First-principles data

Within r²SCAN, cubic Na4Zn3V3O12Cl (space group P-43n) is found to have a volume of the conventional unit cell of 785.7 Å³ and a number of atoms in the cell of 46.

Within r2SCAN+rVV10, tetragonal MnGeSb2 (space group I-42d) is found to have a unit cell volume of 470.4 Å³ and a number of formula units Z of 4.

tetragonal Cr2IrRh (space group P4/mmm) was studied in r²SCAN, where its volume of the conventional unit cell equals 50.96 Å³ and its number of atoms in the cell equals 4.

Within PET-OMAD-S (machine-learned potential), trigonal Mg3Zn2CdS3Se3 (space group P31m) is found to have a unit cell volume (Z = 1) of 280.7 Å³ and a volume per atom of 23.39 Å³.

Within GGA-PBEsol, trigonal Cs6OS2 (space group P-3m1) is found to have a unit cell volume (9 atoms) of 313.5 Å³.

tetragonal Ir4Mg3Si (space group I4/mmm) was studied in GGA-PBEsol, where its volume of the unit cell (16 atoms) equals 222.7 Å³ and its volume per atom equals 13.92 Å³.

orthorhombic V3Pd (space group Cmmm) was studied in SevenNet-l3i5 (machine-learned potential), where its unit cell volume equals 111.4 Å³, its number of atoms in the cell equals 8 and its volume per atom equals 13.92 Å³.

LaInO3 (space group P63/mmc) was studied in GGA-PBEsol, where its cell volume V equals 154.6 Å³ and its number of atoms in the cell equals 10.

Within MACE-MPA-0 (machine-learned potential), IrInS (space group Pmn21) (remark: doubtful: it relaxed to a cell whose proportions differ from the given one's by over 8%) is found to have a unit-cell volume of 114.4 Å³ and a number of atoms in the cell of 6.

Within HSE12, cubic BaZrO3 (space group Pm-3m) is found to have a cell volume V of 73.31 Å³, a number of atoms in the cell of 5 and a volume per atom of 14.66 Å³.

trigonal GeS (space group P3m1) was studied in LDA (remark: doubtful: it relaxed to a cell whose proportions differ from the given one's by over 8%), where its cell volume (2 atoms) equals 41.33 Å³.

Within optB86b-vdW, orthorhombic BeSe2 (space group Pnnm) is found to have a unit cell volume (6 atoms) of 106.5 Å³ and a volume per atom of 17.75 Å³.

orthorhombic Cs2SbF5 (space group Cmcm) was studied in r2SCAN+rVV10, where its unit cell volume (Z = 4) equals 653.8 Å³.

Mg5TeSe4 (space group R3m) was studied in HSE06+D3, where its unit cell volume (hexagonal axes) equals 613.2 Å³ and its number of atoms in the cell equals 30.

zinc-blende InP (space group F-43m) was studied in GGA-PBEsol, where its unit-cell volume equals 203.1 Å³, its number of formula units Z equals 4 and its volume per atom equals 25.38 Å³.

Within BEEF-vdW, orthorhombic Mg4ZnS2Se3 (space group Imm2) is found to have a volume of the unit cell of 497.5 Å³ and a number of formula units Z of 2.